DFT results

We ran HSE on C12H20F2GeN2O2 (space group C2/c) and found that its calculated energy band gap is 6.22 eV.